First-principles data

Task: estimate the r2SCAN+rVV10 result for F-43m AlP(110) on Fd-3m La2Hf2O7(110).
Answer: work of separation W_sep 1.18 J m⁻², shortest interatomic distance across the interface 1.78 Å and dipole potential step across the interface 1.69 eV

Q: What does r²SCAN give for a neutral Ag vacancy in AgCuAl₂S₄ (space group I4̄2m, No. 121) (Ag-rich)?
A: The formation energy is 0.4 eV.

Task: estimate the HSE result for Rh4Zn2SnSi (space group P4/mmm).
Answer: computed bandgap energy 0.0 eV

Task: estimate the r²SCAN result for Pr2ZnGeO6 (space group R-3) (remark: 4f levels left out).
Answer: convex hull distance ΔE_hull 19 meV per atom and mass density 7.30 g/cm^3

Task: estimate the r²SCAN result for ScCu₂Zn (space group Fm3̄m, No. 225).
Answer: g(EF) 0.57 per eV per atom

Q: What does HSE give for Co₃(C₂O₄)(SeO₃)₂ (space group C2/m, No. 12) (remark: without scattering by spins)?
A: The lattice thermal conductivity along the a axis at 300 K from the Boltzmann transport equation with HSE06 is 3.76 W/(m K), the HSE06 phonon thermal conductivity in the b direction at 300 K from Boltzmann transport theory is 2.99 W/(m K), the lattice thermal conductivity along the c axis at 300 K (BTE, HSE06) is 1.81 W/(m K), the average isotopically pure lattice thermal conductivity at 300 K (BTE, HSE06) is 3.00 W/(m K) and the BTE-calculated κ_latt in the direction of easiest heat flow at 300 K (DFT-HSE06) is 4.19 W/(m K).

Task: estimate the r²SCAN result for Ba₄Au₃Ge (space group Pmm2, No. 25).
Answer: volume-normalised absorption cross-section of a small spherical particle in water over 400–700 nm 27 μm²/μm³ and volume-normalised absorption cross-section of a small spherical particle in water over 700–1350 nm 9.5 μm²/μm³

Q: What does r2SCAN shifted to the HSE06 gap + spin-orbit coupling give for Tl₃BiS₃ (space group P2₁/m, No. 11)?
A: The computed onset energy in excess of the band gap Eg is 0.08 eV, the direct absorption onset at α = 10 μm⁻¹ is 1.76 eV, the absorption coefficient at 589 nm from direct transitions is 27 per μm and the maximum theoretical PV efficiency for a 0.5-micrometer-thick absorber (direct absorption only) is 27.1 %.

Q: What does r2SCAN+rVV10 give for FrTlO (space group C2/m, No. 12)?
A: The effective electron mass at 16° to the c direction is 0.26 m₀, the me*[010] is 0.38 m₀ and the me* at 16° from the (100) plane normal is 0.60 m₀.

Task: estimate the r²SCAN result for Ga4BAs5 (space group R3m) (-1% uniaxial strain along [11-20]).
Answer: lowest optical phonon frequency at Γ (imaginary shown as negative) 48.69 1/cm

Task: estimate the r²SCAN result for MoInO₄ (space group Cmmm, No. 65).
Answer: unit-cell edge length a 6.659 Å, b-axis lattice constant 6.790 Å, lattice parameter c 3.208 Å, mass density 6.292 g/cm^3 and mean NN distance 1.980 Å

Q: What does r²SCAN give for Ca₄Rh₇Bi₆ (space group Im3̄m, No. 229) (remark: metallic, and in good metals electrons carry most of the heat)?
A: The bulk modulus divided by modulus of rigidity is 1.84, the longitudinal sound velocity vL is 4.11 km s⁻¹, the transverse speed of sound is 2.31 km s⁻¹, the mean sound speed is 2.57 km s⁻¹, the characteristic Debye temperature Θ is 277 K and the minimum lattice thermal conductivity κ_min is 0.64 W/(m K).